* ZrSn$_{2}$S$_{2}$Se$_{4}$ (space group No. 12), external pressure of 1 GPa: r2SCAN+D3(BJ) lowest optical phonon at the zone centre (negative if imaginary) 32.32 cm⁻¹
* Co2MnSn (space group Fm-3m): PET-OMat-S (machine-learned potential) lowest optical phonon at the zone centre (negative if imaginary) 203.4 cm⁻¹